First-principles data

Formula & Symmetry & Case & Theory & Remark & Result & measured \\
\hline
Sc2NiZn3 & R-3m & - & GGA-PBEsol & - & min. optical phonon freq. at Γ (imag. as negative) 83.92 1/cm; phonon-limited in-plane resistivity ρab at room temperature 34.23 uOhm cm; phonon resistivity ρph parallel to c at room temperature 33.78 uOhm cm; electron-phonon coupling constant λ 0.555; conduction-electron mean free path at room temperature 3.472 nm & - \\
hexagonal LuAuAl & P-62m & - & r²SCAN & - & lutetium 5d occupation number per atom 2.2; occupied Lu 5d band center relative to the Fermi level -2.79 eV; lutetium 4f occupation number per atom 14; occupied Lu 4f band center relative to the Fermi level -5.03 eV; gold 5d occupation number per atom 9.5; occupied Au 5d band center relative to the Fermi level -5.61 eV & - \\
cubic SrLaAlGeO6 & F-43m & - & r²SCAN & - & mass density 6.40 g/cm³; energy above the convex hull of competing phases 30 meV atom⁻¹; atomisation energy per atom 6.07 eV/atom & - \\
monoclinic Fe2Ni2Ir & C2/m & - & r²SCAN & - & Vzz(Fe) -1.39 ×10²¹ V/m²; Vzz(Ni) -1.70 ×10²¹ V/m²; electric field gradient asymmetry η at the nickel nucleus 0.62; absolute value of the nuclear quadrupole coupling constant of nickel 6.67 MHz; highest-frequency Ni NQR line 3.55 MHz & - \\
Ho2Cr2O7 & I41/a & double counting: following, kelvin: 600 & PBEsol+DMFT at 600 K & 4f levels left out & magnetic-ion share of the DOS at whichever edge of that gap has the smaller share 0.00 % & - \\
monoclinic MnAu2 & C2/m & - & GGA-PBEsol & - & near-Fermi-level density of states (DOS, window half-width ≈ 0.2 eV) 0.498 states/eV per atom; max. atomic spin moment ms 3.843 Bohr magnetons & MnAu2 (tetragonal, I4/mmm): ordered moment 3.04 μB (for Mn, 290 K) \\
rhombohedral PbSnSSe & R-3m & (0001) in-plane biaxial strain of -3%, no out-of-plane cell relaxation & r²SCAN & - & min. optical phonon freq. at Γ (imag. as negative) 40.78 1/cm & - \\
tetragonal AgHg2InTe4 & I-42m & - & r²SCAN & - & mass density 6.768 g/cm³; mean NN distance 2.809 Å; length of lattice vector a 6.545 Å; cell parameter along the c axis 12.99 Å; average distance from Te to its 4 nearest neighbors 2.827 Å & - \\